DFT results

compound  symmetry  functional  total oscillator strength f_tot of the first bright exciton [per nm³]  singlet–triplet energy gap ΔE_ST [meV]  f_osc (first bright exciton, optimal polarization) [per nm³]  Bethe-Salpeter binding energy E_b of the first singlet exciton [eV]  energy separation from S_1 to the first bright excitonic state [meV]  energy difference ΔE between the first non-dark singlet state and the lowest singlet state [meV]
K3Si3B2O10Cl  P2_12_12  the Bethe-Salpeter equation (on r2SCAN's bands)  0.51  229.7  1.5  1.068  0.000  0.000